amorphous (SiO2)0.765(Al2O3)0.191(Y2O3)0.043 was studied in r²SCAN (remark: a learned potential made the glass), where its energy of formation equals -3.025 eV atom⁻¹. amorphous Si20As26S54 (at.%) was studied in r2SCAN+D3 (remark: a learned potential made the glass), where its energy of formation equals -0.383 eV atom⁻¹. amorphous Ge15As34Te51 (at.%) was studied in r2SCAN+D3 (remark: a learned potential made the glass), where its energy of formation equals 0.087 eV atom⁻¹.